First-principles data

formula & space group & method & remark & result \\
\hline
Li2HgSiSSe3 & Cm & HSE06 & - & cell volume V 369.1 Å³; number of atoms in the cell 16 \\
Nb8CuNi3Al12 & R-3m & PET-OMat-S (machine-learned potential) & - & cell volume (hexagonal axes, 72 atoms) 1088 Å³ \\
Ca2Be2ZrN4 & R-3m & r2SCAN & - & unit cell volume (hexagonal axes) 300.0 Å³; number of atoms in the cell 27 \\
ordered CuTe0.2S0.8 & No. 7 & r2SCAN & - & unit cell volume (40 atoms) 734.4 Å³ \\
BaNiF5 & C2/m & r²SCAN+U & - & unit cell volume (Z = 2) 190.1 Å³ \\
PtGe2 & No. 58 & BEEF-vdW & - & unit cell volume (6 atoms) 111.8 Å³ \\
Cu8AuPd5 & No. 38 & optB88-vdW & - & volume of the unit cell 380.4 Å³; number of formula units Z 2 \\
Sn2Mg4STe5 & No. 156 & r2SCAN & - & unit cell volume 324.7 Å³; number of formula units Z 1 \\
BeCO3 & No. 198 & r2SCAN & - & unit cell volume 312.0 Å³; number of formula units Z 4 \\
Ga2AlZnBa & No. 44 & PET-OMAD-S (machine-learned potential) & - & unit cell volume 214.3 Å³; number of formula units Z 2; volume per atom 21.43 Å³ \\
TiWO4 & No. 65 & SevenNet-0 (machine-learned potential) & doubtful: it relaxed to a cell whose proportions differ from the given one's by over 8% & volume of the conventional unit cell (Z = 2) 138.7 Å³; volume per atom 11.56 Å³ \\
AlB6P7 & R3 & PET-OMat-S (machine-learned potential) & - & unit-cell volume (hexagonal axes) 541.4 Å³; number of formula units Z 3 \\
GaAl3S4I4 & No. 8 & HSE06+D3(BJ) & - & unit cell volume 673.7 Å³; number of formula units Z 2; volume per atom 28.07 Å³ \\
ZnSc2 & No. 139 & PBEsol & - & unit cell volume (Z = 2) 120.9 Å³; volume per atom 20.15 Å³ \\
MoFe & No. 221 & PBE & - & conventional cell volume (2 atoms) 27.23 Å³ \\
Sn2WTi & No. 164 & r2SCAN & - & unit cell volume (80 atoms) 1901 Å³; volume per atom 23.76 Å³ \\
V2ZnCeO8 & No. 12 & HSE06 & - & volume of the conventional unit cell 334.1 Å³; number of formula units Z 2 \\
LuScIr2 & P4/mmm & r2SCAN & - & volume of the unit cell 70.24 Å³; number of formula units Z 1 \\
CsCl-type AgMg & - & LDA & - & cell volume V (Z = 1) 34.00 Å³ \\
BiLiCs2Br6 & No. 225 & PBE & - & cell volume V (Z = 4) 1459 Å³; volume per atom 36.49 Å³ \\
ZnMgFr2I6 & No. 164 & B3PW91 & - & unit cell volume 437.1 Å³; number of formula units Z 1 \\
Lu4MnS7 & Cm & r2SCAN & - & unit-cell volume 500.2 Å³; number of formula units Z 2; volume per atom 20.84 Å³ \\
SnSi & P63mc & HSE06+D3 & - & conventional cell volume 104.6 Å³; number of formula units Z 2 \\
MgBeSi2N4 & Pmn21 & r2SCAN & - & unit cell volume 150.2 Å³; number of atoms in the cell 16 \\
MnZnF4 & C2/c & HSE06 & - & conventional cell volume (24 atoms) 286.7 Å³ \\
Zn2ReLa & No. 123 & r2SCAN & - & unit cell volume 74.90 Å³; number of formula units Z 1; volume per atom 18.72 Å³ \\
CdClI & No. 12 & vdW-DF2 & - & cell volume (12 atoms) 407.8 Å³ \\
Al5Ca3 & No. 194 & r2SCAN & - & volume of the conventional unit cell (16 atoms) 374.4 Å³ \\
YLuO3 & No. 194 & r²SCAN+rVV10 & - & unit-cell volume 145.1 Å³; number of atoms in the cell 10; volume per atom 14.51 Å³ \\
Mo4ZrHfN6 & No. 149 & PET-OMAD-S (machine-learned potential) & - & cell volume V (12 atoms) 125.1 Å³; volume per atom 10.42 Å³ \\
Cd2Zn3O5 & Pmn21 & r2SCAN & - & unit-cell volume 990.4 Å³; number of formula units Z 8 \\
Ge2Sn3Si2C & Amm2 & r²SCAN+SOC & - & conventional cell volume 372.0 Å³; number of atoms in the cell 16; volume per atom 23.25 Å³ \\